- Ga7P2As3Sb2 (space group #8): DFT (PBEsol) formation enthalpy -0.25 eV per atom
- Mg2InO2(BO3) (space group #55): r2SCAN+rVV10 formation enthalpy -2.66 eV per atom
- Ba2Ti3Ta4O18 (space group P21/c): r2SCAN meta-GGA ΔE_hull 1 meV per atom, E_coh 7.04 eV per atom, calculated density 6.93 g cm⁻³, SOC-corrected formation energy -3.295 eV per atom
- monoclinic ZrO2 (111) covered by YCuS2 (100): r2SCAN+rVV10 with HSE06 band edges valence-band edge of YCuS2 above that of ZrO2 2.45 eV, conduction-band edge of YCuS2 above that of ZrO2 -0.10 eV
- Mg2CoRh5B2 (space group #127): r2SCAN meta-GGA intraband plasma frequency 4.08 eV, Fermi velocity v_F (rms) 4.35 ×10⁵ m/s, electrical resistivity times electron MFP 14.9 ×10⁻¹⁶ Ω m², smallest principal plasma frequency 2.70 eV, maximum plasma energy ħω_p 5.94 eV, ρ_0λ along the best axis 7.29 ×10⁻¹⁶ Ω m²
- Gd2Mo3O12 (space group #15): r2SCAN meta-GGA maximum phonon frequency 956 1/cm, highest Γ-point LO phonon wavenumber 956 1/cm, centroid of the phonon DOS 378 1/cm, θ_D (from mean phonon frequency) 724 K, maximum phonon gap width Δω_max 192 1/cm, zero-point vibrational energy 70.2 meV per atom
- β-GeS2 (space group #14): r2SCAN+rVV10 average on-site IFC (Ge) 272 N/m, average on-site IFC (S) 156 N/m
- NaEuP2S6 (space group #2): r2SCAN meta-GGA Eu magnetic moment 6.41 Bohr magnetons
- Pb3Hg2SSe4 (space group R3m): HSE06 hybrid DFT calculated minimum direct band gap 1.065 eV
- CdPbP2 (space group #122): DFT (PBEsol) atomic volume 26.4 Å³/atom
- Ba2ZnN2 (110) covered by ZnSnAs2 (101): r2SCAN+rVV10 with HSE06 band edges valence-band edge of ZnSnAs2 above that of Ba2ZnN2 0.55 eV, conduction-band edge of ZnSnAs2 above that of Ba2ZnN2 0.01 eV
- EuLu2F8 (space group #12): r2SCAN meta-GGA Eu magnetic moment 6.82 Bohr magnetons